Simulation summary

compound  symmetry  functional  convex hull distance ΔE_hull [meV atom⁻¹]  E_coh [eV atom⁻¹]  D(E_F) [per eV per atom]  bare Sommerfeld coefficient [mJ/(mol K²)]  D_calc [g/cm3]  formation energy E_f calculated with spin–orbit coupling (SOC) [eV atom⁻¹]
BaAgAuIn  No. 160  DFT-r2SCAN  64  3.17  0.52  4.92  8.16  -0.491
HgInF  No. 129  DFT-r2SCAN  26  2.48  0.10  0.69  8.52  -1.217